First-principles data

With r2SCAN+U, we obtain for Mg3Cr4(PO4)6 (P-1) a bulk elastic modulus of 137 GPa.
With r²SCAN, we obtain for BaRh2O4 (Pmmn) a bulk elastic modulus of 131 GPa.
Calculations on MnFeGe (Pnma) with r²SCAN yield a bulk elastic modulus of 110 GPa.
With r²SCAN, we obtain for KV5S8 (Cm) a bulk elastic modulus of 64 GPa.
Calculations on YScGe2O7 (C2) with SevenNet-0+D3(BJ) (machine-learned potential) yield a bulk elastic modulus of 123 GPa.
With r2SCAN+rVV10, we obtain for CaMgSb (I4/mmm) a bulk elastic modulus of 48 GPa.
With r²SCAN, we obtain for SrZn2AlSn (I4mm) a bulk elastic modulus of 55 GPa.
With r²SCAN, we obtain for Co4NiGa5 (P4/mmm) a bulk elastic modulus of 181 GPa.
Calculations on PtSiO3 (C2/m) with rVV10 yield a bulk elastic modulus of 55 GPa.
As measured, BeAl2O4 (Pnma) has a bulk modulus of 242 GPa. With RPBE, we obtain for chrysoberyl (BeAl2O4) a bulk elastic modulus of 202 GPa.
Calculations on Co2Al3 (P-3m1) with MACE-MPA-0 (machine-learned potential) yield a bulk elastic modulus of 136 GPa.
As measured, NaNbO3 (Pbcm) has a bulk modulus of 157.5 GPa (298 K). Calculations on NaNbO3 (Fd-3m) with r²SCAN yield a bulk elastic modulus of 113 GPa.